Calculated properties

compound, method, abs(C_Q) for Sr [MHz], highest Sr NQR frequency [MHz], principal component of the electric field gradient at the gadolinium site [×10²¹ V/m²], (V_xx − V_yy)/V_zz at the Gd site, abs(C_Q) for Gd [MHz], highest Gd NQR frequency [MHz]
belovite-type NaSr₃GdP₃O₁₂F, DFT-r2SCAN, 34.8, 5.70, -6.41, 0.00, 197, 98.4